First-principles data

Au₄Zn₃Zr₂ (C2/m, No. 12) by DFT-r2SCAN => dNN(Zn–Zn) 2.40 Å, shortest Au–Zn distance 2.61 Å, shortest Zr–Au distance 2.79 Å
ZnAl2Si (P4/mmm), (311) surface by r2SCAN+rVV10 => γ_surf 0.87 J m⁻²